First-principles data

Q: What does WC give for Cd₅ZnS₄Se₂ (space group #25)?
A: The conventional cell volume is 301.0 Å³ and the number of atoms in the cell is 12.

Q: What does MACE-MPA-0+D3(BJ) (machine-learned potential) give for Cu₂TeBr₆ (space group #148)?
A: The cell volume V (hexagonal axes, 27 atoms) is 759.0 Å³.

Q: What does DFT-PBEsol give for Ag₂PdPbO₄ (space group #119)?
A: The volume of the conventional unit cell is 214.6 Å³ and the number of formula units Z is 2.

Q: What does rVV10 give for TlPbFCl₂ (space group #11)?
A: The conventional cell volume is 268.0 Å³ and the number of atoms in the cell is 10.

Task: estimate the PET-OMAD-S (machine-learned potential) result for Al2NP (space group P3m1).
Answer: unit cell volume 59.88 Å³, number of formula units Z 1 and volume per atom 14.97 Å³

Task: estimate the MACE-MPA-0+D3(BJ) (machine-learned potential) result for KF (space group Fm-3m).
Answer: volume of the unit cell (Z = 4) 153.2 Å³

Task: estimate the DFT (r2SCAN) result for ErPd₅As (space group #123).
Answer: volume of the unit cell 116.5 Å³, number of formula units Z 1 and volume per atom 16.65 Å³

Q: What does DFT (r2SCAN) give for ZnSc₈Ti₉N₁₈ (space group #12)?
A: The unit cell volume (Z = 2) is 737.3 Å³ and the volume per atom is 10.24 Å³.

Q: What does GFN1-xTB (tight binding) give for GeC (space group #194) (remark: doubtful: it relaxed to a cell whose proportions differ from the given one's by over 8%)?
A: The cell volume is 76.82 Å³ and the number of formula units Z is 2.

Q: What does r2SCAN+D3(BJ) give for Hf₂PtSe₄Te₂ (space group #8)?
A: The unit-cell volume is 469.4 Å³ and the number of atoms in the cell is 18.

Task: estimate the r2SCAN+SOC result for TaMoB2 (space group C2).
Answer: volume of the unit cell (Z = 2) 85.96 Å³

Task: estimate the DFT-PBEsol result for Co₄Rh₂Ni₅ (space group #1).
Answer: cell volume (Z = 1) 122.2 Å³

Task: estimate the vdW-DF2 result for Rb₂Cu₂TiS₄ (space group #132).
Answer: cell volume 452.2 Å³ and number of formula units Z 2

Task: estimate the DFT-PBEsol result for wurtzite CdS.
Answer: conventional cell volume 98.45 Å³ and number of atoms in the cell 4

Q: What does DFT (LDA) give for FeB-type HfB (space group #62)?
A: The cell volume (Z = 4) is 99.30 Å³.

Q: What does DFT-PBEsol give for W₂RhAg (space group #123)?
A: The unit cell volume (4 atoms) is 60.37 Å³ and the volume per atom is 15.09 Å³.

Q: What does DFT (r2SCAN) give for BaCeNi₂As₂ (space group #164)?
A: The volume of the conventional unit cell (6 atoms) is 127.8 Å³.

Q: What does PET-OMat-S (machine-learned potential) give for SrGa₆ (space group #123)?
A: The unit-cell volume is 151.8 Å³ and the number of formula units Z is 1.

Task: estimate the r2SCAN+rVV10 result for Ti₃Ni₂Al (space group #123).
Answer: unit-cell volume 85.15 Å³ and number of formula units Z 1

Q: What does DFT-PBEsol give for Ba₂Sc₅Al₃O₂ (space group #139)?
A: The unit cell volume (24 atoms) is 523.7 Å³ and the volume per atom is 21.82 Å³.

Task: estimate the DFT-PBE result for Au (space group Fm-3m).
Answer: unit cell volume (4 atoms) 71.75 Å³

Task: estimate the PBE+D3(BJ) result for Ga₂SeS (space group #187).
Answer: volume of the unit cell 185.4 Å³ and number of formula units Z 2

Task: estimate the DFT (r2SCAN) result for NbMn4P2 (space group P42/mnm).
Answer: conventional cell volume 173.9 Å³, number of formula units Z 2 and volume per atom 12.42 Å³

Task: estimate the HISS result for SrRh₂SiGe (space group #107).
Answer: cell volume 181.5 Å³ and number of formula units Z 2